Ba4Al8O15 in P6322
functional: r²SCAN
shear modulus: 48 GPa
Young's modulus: 122 GPa